PtCu2Al (#10) by DFT (PBEsol) → N(E) within ~0.2 eV of E_F 0.334 states/eV per atom, Fermi-surface average of v_F 6.593 10⁵ m/s, Voigt–Reuss–Hill shear modulus 65.35 GPa, E_Hill 175.1 GPa, directionally averaged bare plasma frequency 6.170 eV, orientationally averaged ρλ figure of merit 10.71 10⁻¹⁶ Ω m²
Ta8Nb3 (#12), (1 0 0) slab, 7.7 Å thick by DFT (PBEsol) → N(E) within ~0.2 eV of E_F 1.198 states/eV per atom
CuSn2Sb (#160), in the unit cell of AuSn2Sb by optB88-vdW → N(E) within ~0.2 eV of E_F 0.557 states/eV per atom, Fermi-surface average of v_F 6.391 10⁵ m/s
Pb2S3 (#166) by DFT-LDA → N(E) within ~0.2 eV of E_F 0.437 states/eV per atom